| Crystal | Theory | Remark | Energy relative to the 1T phase [meV atom⁻¹] |
|---|---|---|---|
| 2H-VS<sub>2</sub> | LDA | doubtful | 0.41 |